Calculated properties

We ran PET-OMat-S (machine-learned potential) on La2Ni2In in P4/mbm and found that its unit-cell volume (10 atoms) is 227.3 Å³ and its volume per atom is 22.73 Å³.
When U3W2Co9B4 in P6/mmm is calculated with r2SCAN, the unit cell volume is 217.4 Å³ and the number of formula units Z is 1.
We ran PBEsol on Hf2WIn in P4/mmm and found that its unit-cell volume is 77.98 Å³ and its number of formula units Z is 1.
When GaAlNAs in P3m1 is calculated with PET-MAD-S 1.6 (machine-learned potential), the volume of the conventional unit cell (4 atoms) is 64.25 Å³ and the volume per atom is 16.06 Å³.
When Cs3RbPdI2 in R-3m is calculated with PBE, the unit cell volume (hexagonal axes) is 2733 Å³ and the number of atoms in the cell is 42.
When PbSnS2 in Amm2 is calculated with SCAN+rVV10, the volume of the conventional unit cell is 198.1 Å³ and the number of formula units Z is 2.
When Hf4VCN4 in I4mm is calculated with MS0 (remark: doubtful: the cell isn't fully relaxed), the volume of the unit cell (20 atoms) is 226.8 Å³ and the volume per atom is 11.34 Å³.
When AuGaSeTe in I212121 is calculated with LDA, the conventional cell volume (16 atoms) is 415.9 Å³.
We ran optB88-vdW on SnAsF in P3m1 and found that its volume of the conventional unit cell (3 atoms) is 67.64 Å³.
When KNaSn2Br6 in R3 is calculated with r2SCAN+rVV10, the conventional cell volume (hexagonal axes) is 1040 Å³ and the number of formula units Z is 3.
When Cs2MgCl4 in I4/mmm is calculated with PET-MAD-S 1.6 (machine-learned potential), the unit-cell volume (14 atoms) is 439.7 Å³ and the volume per atom is 31.41 Å³.
When VAlFe2 in F222 is calculated with r2SCAN (remark: doubtful), the unit cell volume is 201.2 Å³ and the number of atoms in the cell is 16.
When LuSe2 in C2/m is calculated with r2SCAN, the cell volume (Z = 4) is 302.3 Å³.
When BaMgIn3 in I-4m2 is calculated with r2SCAN, the volume of the conventional unit cell is 295.2 Å³ and the number of atoms in the cell is 10.
When TiCoSi in P-62m is calculated with PBEsol, the unit cell volume is 113.1 Å³ and the number of atoms in the cell is 9.
When Ru2CoPdSi8 in R3m is calculated with PBEsol, the unit-cell volume (hexagonal axes) is 517.9 Å³ and the number of atoms in the cell is 36.
We ran r2SCAN on RbKCl2F12 in R-3 and found that its unit-cell volume (hexagonal axes) is 692.0 Å³ and its number of formula units Z is 3.
We ran r2SCAN on Ca2MnAlSi2 in P-3m1 and found that its volume of the unit cell is 266.4 Å³ and its number of formula units Z is 2.
We ran r2SCAN+rVV10 on ZrPdAu in I4mm and found that its cell volume V is 106.4 Å³, its number of formula units Z is 2 and its volume per atom is 17.73 Å³.
When AuGaSe2 in C2/m is calculated with PET-MAD-S 1.6 (machine-learned potential) (remark: doubtful: it relaxed to a cell whose proportions differ from the given one's by over 8%), the cell volume (Z = 2) is 168.7 Å³.
When LiSm2IrO6 in P21/c is calculated with r2SCAN, the unit cell volume (Z = 2) is 234.8 Å³.
We ran r2SCAN+D3(BJ) on MoReS4 in P2_1/m and found that its cell volume V is 217.9 Å³ and its number of atoms in the cell is 12.
We ran HSE06 on HfNbGe2 in R-3m and found that its unit-cell volume (hexagonal axes, Z = 3) is 224.7 Å³.
When Al2AsBi in C222 is calculated with PET-OMat-S (machine-learned potential), the unit cell volume is 672.8 Å³ and the number of formula units Z is 6.